Computed values

MnNi2 (C2/m) was studied in r²SCAN, where its formation energy equals -0.20 eV per atom. Zr6GaP2 (No. 189) was studied in r²SCAN, where its formation energy equals -0.94 eV per atom.